| Compound | Space group | Functional | Volume [Å³/atom] |
|---|---|---|---|
| TiNbO2 | P4mm, no. 99 | r2SCAN meta-GGA | 12 |